With r²SCAN with HSE06 band edges, we obtain for an O vacancy (V_O) in ZrGeO4 (I41/a, #88) (at the chemical potential limit most favorable to the defect) (remark: further charges may be stable) a formation energy at the VBM for charge state +2 of -4.19 eV, a formation energy at the VBM for charge state +1 of -0.91 eV and a formation energy at the VBM for charge state 0 of 1.49 eV.
Calculations on a S self-interstitial (S_i) in oldhamite (CaS) (at the chemical potential limit most favorable to the defect) with r²SCAN with HSE06 band edges yield a formation energy at the VBM for charge state +2 of 1.76 eV, a formation energy at the VBM for charge state +1 of 1.65 eV, a formation energy at the VBM for charge state 0 of 2.11 eV, a formation energy at the VBM for charge state -1 of 5.99 eV and a formation energy at the VBM for charge state -2 of 9.08 eV.
With r²SCAN with HSE06 band edges, we obtain for B vacancy in Cu2InBSe4 (I-4) (in the growth that favours it most) (remark: further charges may be stable) a formation energy at the VBM for charge state -3 of 3.88 eV.
Calculations on F on S's site in BiAl2S4 (P4/nnc) (in the growth that favours it most) with r²SCAN with HSE06 band edges yield a formation energy at the VBM for charge state +1 of -0.41 eV, a formation energy at the VBM for charge state 0 of 1.93 eV and a formation energy at the VBM for charge state -1 of 4.30 eV.
With r²SCAN with HSE06 band edges, we obtain for substitutional Li on the Mg site (Li_Mg) in silver magnesium tin sulfide (Ag2MgSnS4) (I-4, #82) (at the chemical potential limit most favorable to the defect) a formation energy at the VBM for charge state 0 of 1.10 eV and a formation energy at the VBM for charge state -1 of 1.21 eV.
Calculations on F on Se's site in Cd3BeSe4 (P-43m) (in the growth that favours it most) with r²SCAN+rVV10 with HSE06 band edges yield a formation energy at the VBM for charge state +1 of 0.52 eV, a formation energy at the VBM for charge state 0 of 2.07 eV and a formation energy at the VBM for charge state -1 of 3.00 eV.
With r²SCAN+rVV10 with HSE06 band edges, we obtain for C on As's site in In2AsP (P-4m2) (in the growth that favours it most) a formation energy at the VBM for charge state 0 of 2.94 eV and a formation energy at the VBM for charge state -1 of 2.96 eV.
Calculations on substitutional Al on the Sn site (Al_Sn) in chalcopyrite MgSnAs2 (I-42d, #122) (at the chemical potential limit most favorable to the defect) with r²SCAN+rVV10 with HSE06 band edges yield a formation energy at the VBM for charge state 0 of 1.12 eV and a formation energy at the VBM for charge state -1 of 1.15 eV.
Calculations on a Se vacancy (V_Se) in silver magnesium aluminum selenide (AgMg2AlSe4) (I-42m, #121) (at the chemical potential limit most favorable to the defect) with r²SCAN+rVV10 with HSE06 band edges yield a formation energy at the VBM for charge state +2 of 0.88 eV, a formation energy at the VBM for charge state 0 of 2.81 eV, a formation energy at the VBM for charge state -1 of 5.60 eV and a formation energy at the VBM for charge state -2 of 9.17 eV.
With r²SCAN with HSE06 band edges, we obtain for an Al-on-S antisite (Al_S) in magnesium aluminum sulfide (MgAl2S4) (Pnma, #62) (Wyckoff 4c, x = 0.07, y = 0.25, z = 0.77, in the chemical potential limit that most favors the defect) (remark: further charges may be stable) a formation energy at the VBM for charge state -3 of 14.61 eV.
With r²SCAN with HSE06 band edges, we obtain for a B vacancy (V_B) in Ba3Si2B6O16 (P-1, #2) (2i site, fractional coordinates 0.48, 0.09, 0.25, growth regime where this defect forms most readily) (remark: further charges may be stable) a formation energy at the VBM for charge state -3 of 12.67 eV.
Calculations on a Ge-on-Ca antisite (Ge_Ca) in K2NiF4-type Ca2GeO4 (at the chemical potential limit most favorable to the defect) with r²SCAN with HSE06 band edges yield a formation energy at the VBM for charge state +1 of 0.63 eV and a formation energy at the VBM for charge state 0 of 2.33 eV.